orthorhombic Na5VCl8 (space group Cmmm) by r2SCAN+SOC -> orbital contribution to the V magnetic moment with spins oriented along the a axis -0.038 μB, vanadium orbital moment m_orb for S ∥ c -0.037 μB
Bi15Po2O16Cl15 (space group P4mm) by HSE06+D3 -> ΔE_f -1.3 eV atom⁻¹
tetragonal Cr5Ir (space group P4/mmm), under biaxial strain of -1.5% in the (001) plane by PBEsol -> average volume per atom 12 Å^3/atom
rhombohedral Rb2AuCl (space group R-3m) by SevenNet-l3i5 (machine-learned potential) (remark: without LO-TO splitting) -> ω_max(Γ) 109 1/cm
P63/mcm Ti5Si3(10-10) on C2/c Bi2Ti4O11(100) by r2SCAN+rVV10 -> minimum interfacial distance 1.89 angstrom, potential step due to the interface dipole -0.25 eV
zircon-type ZrSiO4, Al-N pair (Al_Si–N_O) by r2SCAN (remark: the host may rearrange around Al_Si–N_O(+2)) -> metastable ε(2+/+) − E_v 2.01 eV
monoclinic Sr2Ag2IrO6 (space group C2/m) by r2SCAN -> electron effective mass m* 7.80 mₑ
orthorhombic ordered K0.25Na0.75Br (space group Cmmm) by r2SCAN+rVV10 shifted to the HSE06 gap -> refractive index extrapolated to infinite wavelength 1.67, ε_∞ 2.79, n at 589 nm 1.70, Δn (long-wavelength limit) 0.001, double refraction for 589 nm light 0.002, reciprocal dispersive power 36
cubic In4PBi3 (space group P-43m) by PET-OMat-S (machine-learned potential) -> lowest zone-centre optic mode frequency (negative when imaginary) 23.26 1/cm
monoclinic diamminenickel(II) chloride (Ni(NH3)2Cl2) (space group C2/m) by r2SCAN+U+rVV10 -> d_NN(N–H) 1.02 angstrom, d_NN(Ni–N) 2.04 angstrom, d_NN(H–Cl) 2.46 angstrom
CsKSb2O4 (space group C2) by r2SCAN -> average net Bader charge per Cs atom 0.83 e, average net Bader charge per K atom 0.87 e, average net Bader charge per Sb atom 1.80 e, average net Bader charge per O atom -1.33 e
tetragonal CrCo5As (space group P4/mmm) by r2SCAN -> shear modulus 83.7 GPa, E 213 GPa, Poisson ratio (ν) 0.27, density ρ 8.36 g/cm^3, B 157 GPa, universal anisotropy index A^U 0.86
monoclinic C14H20Br3IN2 (space group C2/c) by r2SCAN+rVV10 -> ΔE_f -0.2 eV atom⁻¹
sapphire (aluminum oxide), C-N pair (C_Al–N_O) by HSE06 (remark: C_Al–N_O(-6) can rearrange into a lower defect; C_Al–N_O(-6) has rearranged away from the named sites; some electrons of C_Al–N_O(-6) may be the host's own; C_Al–N_O(-6) may not be converged; the host may rearrange around C_Al–N_O(-6); the host may rearrange around C_Al(-3)) -> binding energy (n-type limit, E_F = E_c, positive means attraction) -0.06 eV
cubic ordered HfGe0.25Sn0.75 (space group P-43m) by HSE06 (remark: without LO-TO splitting) -> ω_max(Γ) 195 1/cm
C21H17NO (space group Pc) by r2SCAN+rVV10 -> average volume per atom 9 Å^3/atom
monoclinic CsPb(BF4)3 (space group Cm) by r2SCAN+SOC -> electronic band gap at the r2SCAN+SOC level 6.26 eV
monoclinic C11H11N3O (space group P2_1) by r2SCAN+rVV10 -> ΔE_f -0.1 eV atom⁻¹
rhombohedral Li2SiTeO6 (space group R3) by PBEsol -> lowest zone-centre optic mode frequency (negative when imaginary) 207.0 1/cm, mean electronic dielectric constant ε_∞ 3.476, orientationally averaged refractive index in the long-wavelength limit 1.864, signed birefringence (n_ε − n_ω) -0.217
rhombohedral Ga2Al5P4Sb3 (space group R3m), under biaxial strain of +1.5% in the (11-20) plane by r2SCAN (remark: without LO-TO splitting) -> ω_max(Γ) 435 1/cm
MoAl (space group P4/nmm) by r2SCAN -> DOS within ~0.2 eV of E_F 0.447 states/eV per atom, avg. Fermi velocity v_F 4.925 10⁵ m/s, isotropically averaged Drude plasma energy 4.607 eV, intraband plasma frequency ω_p (E ∥ ab) 5.082 eV, intraband plasma frequency ω_p (E ∥ c) 3.468 eV, bulk resistivity × MFP, directional mean 12.99 10⁻¹⁶ Ω m²
Pt2Zn3Sn2 (space group P63/mmc), neutral Zn interstitial, 42-atom cell by r2SCAN+SOC -> DOS within ~0.4 eV of E_F 0.239 states/eV per atom
Ti2TaMo (space group F-43m) by r2SCAN -> real part of the dielectric constant at a wavelength of 633 nm -0.83, optical dielectric constant (imaginary part, 633 nm) 19
rhombohedral CdAlSbS (11-20) (space group R3m) by the study of adsorption in HSE06+D4 (starting from r2SCAN+rVV10's structures) -> E_ads(O) from HSE06+D4 -0.19 eV, E_ads(S) from HSE06+D4 -0.50 eV, HSE06-D4 adsorption energy of O relative to that of S 0.306 eV